formula & symmetry & functional & result \\
\hline
Na2Tl3Br5 & C2/m, monoclinic & PET-OMat-S (machine-learned potential) & unit-cell volume 685.1 Å³; number of formula units Z 2 \\
Ag6SnSb & P-6m2, hexagonal & r²SCAN-L & conventional cell volume (Z = 1) 156.7 Å³; volume per atom 19.58 Å³ \\
Bi2MgTe4 & R-3m, rhombohedral & r2SCAN & unit cell volume (hexagonal axes) 708.1 Å³; number of atoms in the cell 21 \\
Sr2Zn2In5Ga & Amm2 & r²SCAN+SOC & cell volume V (20 atoms) 498.0 Å³; volume per atom 24.90 Å³ \\
Ag13Zn2 & C2/m, monoclinic & r²SCAN+rVV10 & unit cell volume (30 atoms) 495.9 Å³; volume per atom 16.53 Å³ \\
Ag5Zn2Fe3O10 & C2/m, monoclinic & r2SCAN & conventional cell volume 488.8 Å³; number of formula units Z 2 \\
Y2CoNi9 & Imm2 & r2SCAN & cell volume V 319.9 Å³; number of formula units Z 2 \\
InTiS2 & P3m1, trigonal & r²SCAN+rVV10 & unit cell volume 83.08 Å³; number of formula units Z 1; volume per atom 20.77 Å³ \\
BaMgPd2In4 & Amm2, orthorhombic & r2SCAN & unit cell volume 377.6 Å³; number of formula units Z 2; volume per atom 23.60 Å³ \\
Cs4SnPbSb4 & I222, orthorhombic & r2SCAN & volume of the unit cell 977.6 Å³; number of formula units Z 2 \\
YRhSb & F-43m, cubic & r2SCAN & volume of the unit cell (12 atoms) 277.2 Å³; volume per atom 23.10 Å³ \\
ScCu2 & I4/mmm, tetragonal & BEEF-vdW & volume of the conventional unit cell 93.42 Å³; number of atoms in the cell 6 \\